Calculations on the zinc platinum gold oxide ZnPt2AuO6 in Cmmm, #65 with DFT (r2SCAN) yield a cell volume per atom of 12 Å3/atom. Calculations on electrons in cubic CdIn2S4 with r2SCAN + spin-orbit coupling yield a (PF/τ)_max (300 K) of 1.5 ×10¹⁰ W/(m K² s), a (PF/τ)_max (600 K) of 4.7 ×10¹⁰ W/(m K² s) and a (PF/τ)_max (900 K) of 14 ×10¹⁰ W/(m K² s).